[EAM (force field)] orthorhombic Ti2Ag3 in Cmcm, no. 63: unit cell volume = 352.3 Å³, number of formula units Z = 4
[PET-OMAD-S (machine-learned potential)] monoclinic Sn6Ge3PbSi2 in C2, no. 5: cell volume V (Z = 2) = 703.8 Å³, volume per atom = 29.32 Å³
[r2SCAN+rVV10] rhombohedral Sb3AsO6 in R-3m, no. 166: cell volume (hexagonal axes, 60 atoms) = 1006 Å³
[r2SCAN] Y2Ir2Ge in C2/c: volume of the unit cell (Z = 4) = 402.2 Å³
[r2SCAN] L12 Cu3Ag in Pm-3m, no. 221: cell volume V (Z = 1) = 51.76 Å³
[r2SCAN] orthorhombic ZnCd2F2Br4 in Pmmm, no. 47: unit cell volume = 518.2 Å³, number of formula units Z = 2, volume per atom = 28.79 Å³
[HSE06] cubic SrTiF6 in Fm-3m, no. 225: unit cell volume (32 atoms) = 632.3 Å³
[SevenNet-l3i5 (machine-learned potential)] trigonal Ba3HfTi2O9 in P-3m1, no. 164: unit-cell volume = 205.2 Å³, number of formula units Z = 1
[LDA] A15 Nb3Os in Pm-3n: cell volume V = 131.1 Å³, number of atoms in the cell = 8
[r2SCAN] orthorhombic Ag3Ga2Sn in Cmcm, no. 63: cell volume V = 466.1 Å³, number of formula units Z = 4
[rev-vdW-DF2] trigonal ZrMoSTe3 in P3m1, no. 156: cell volume V (Z = 1) = 154.4 Å³, volume per atom = 25.74 Å³
[SevenNet-l3i5 (machine-learned potential)] tetragonal Al2InGa in P4/mmm, no. 123: conventional cell volume = 78.39 Å³, number of formula units Z = 1